First-principles data

PtTa (space group P4/mmm) was studied in rMS-RPBEl, where its mean density of states in a window of roughly ±0.2 eV centred on EF equals 0.529 states/eV per atom and its average vF equals 6.408 10⁵ m/s.